formula  space group  method  result
Ti<sub>3</sub>NbGa<sub>2</sub>  P4/mmm  r2SCAN  volume of the unit cell 97.98 Å³; number of atoms in the cell 6
Cs<sub>2</sub>PdMgBr<sub>6</sub>  I4/mmm  HSE06  volume of the conventional unit cell (20 atoms) 683.0 Å³
Ba2GeMoO6  P4/mmm  PBE  conventional cell volume 134.1 Å³; number of atoms in the cell 10
GaAlSb2  P21/m  PBEsol  unit cell volume 233.8 Å³; number of atoms in the cell 8; volume per atom 29.22 Å³
keatite (SiO2)  P43212  r²SCAN+rVV10  unit cell volume 471.2 Å³; number of atoms in the cell 36
HgIn<sub>2</sub>S<sub>4</sub> thiospinel  -  r2SCAN  cell volume V 1309 Å³; number of atoms in the cell 56
LaAgPb  P6<sub>3</sub>mc  PBEsol  unit cell volume 158.8 Å³; number of atoms in the cell 6
AlGaPAs  I-4m2  GFN1-xTB (tight binding)  unit cell volume 284.7 Å³; number of atoms in the cell 16